Simulation summary

Formula & Space group & Method & Formation energy per atom [eV/atom] \\
\hline
IrCuTeO$_{6}$ & C2/c & r2SCAN+U & -0.94 \\